Simulation summary

MnTiBr$_{5}$ (C2/m)
functional: r2SCAN+U+rVV10
unit cell volume: 784.0 Å³
number of formula units Z: 4
volume per atom: 28.00 Å³

LuBrF$_{2}$ (Cmcm)
functional: HSE06+D3
cell volume V: 281.3 Å³
number of formula units Z: 4